Simulation summary

* triclinic RuI2F4 (P-1, triclinic): r²SCAN+rVV10 total magnetic moment 0.00 μB per formula unit
* MnCo2NiN (P4/mmm): DFT (r2SCAN) total spin moment per formula unit 7.4 μB
* Sc4SnS2 (Cmcm): DFT (r2SCAN) total magnetic moment 0.00 μB/formula unit
* Mn2CoAl2B2 (Cmmm): DFT (PBEsol) (remark: other calculations of this phase find no net moment) magnetic moment per formula unit 0.91 μB
* trigonal Gd2S2Te (P-3m1, trigonal): hybrid DFT (HSE06) (remark: other calculations of this phase find no net moment) magnetic moment per formula unit 14.0 μB
* monoclinic Gd2WO6: DFT (r2SCAN) magnetic moment 0.00 μB per formula unit
* trigonal Co2PdSi2 (P3m1, trigonal): DFT (PBEsol) (remark: another spin order may be lower) magnetic moment 1.20 μB per formula unit
* rhombohedral RbLaO2 (R-3m, rhombohedral): hybrid DFT (HSE06) total spin moment per formula unit 0.00 μB